Computed values

Compound & Space group & Case & experimental value & Method & Result \\
\hline
BiSn$_{2}$Cu$_{4}$Sb & P$\bar{6}$m2, No. 187 & m/n superlattice, m = 1, n = 1 & - & PET-MAD-S 1.6 (machine-learned potential) & B$_{0}$ 82 GPa \\
HfBaSb$_{2}$O$_{8}$ & C2/m, No. 12 & - & - & PBEsol & shear modulus (VRH average) 24.64 GPa; Young's modulus (Voigt–Reuss–Hill average) 60.68 GPa; polycrystalline Poisson's ratio ν (Hill average) 0.232; longitudinal sound speed in the polycrystalline material 3.544 km s⁻¹; shear sound speed (polycrystalline) 2.095 km s⁻¹; Debye temperature (elastic) 269.0 K \\
GaCuMgSc & F$\bar{4}$3m, No. 216 & - & - & r2SCAN & B$_{0}$ 82 GPa \\
SnPtRh$_{2}$Sc$_{4}$ & R$\bar{3}$m, No. 166 & - & - & r2SCAN & width of the photon-energy range with hyperbolic dispersion 0.00 eV; interband ε$_{2}$ averaged over 800–2500 nm 34 \\
75R-SiC & R3m & - & SiC (cubic, F-43m): smallest direct gap 6.0 eV (300 K) & r2SCAN & calculated lowest direct bandgap 3.51 eV \\
C14H4N2O8Pb2 & C2/c & - & - & r²SCAN+rVV10 shifted to the HSE06 gap & refractive index at 589 nm for light polarized at 20° to a 1.79; refractive index n$_{b}$ at 589 nm 2.00; refractive index at 35° from [001] at a wavelength of 589 nm 2.15 \\
FeTa$_{2}$ & P$\bar{3}$m1, No. 164 & - & - & r2SCAN & d$_{NN}$(Ta–Fe) 2.69 Å; minimum Ta–Ta interatomic distance 2.72 Å \\
Ba2Pd & I41/amd & - & - & r2SCAN & width of the photon-energy range with hyperbolic dispersion 0.00 eV; interband ε$_{2}$ averaged over 800–2500 nm 21 \\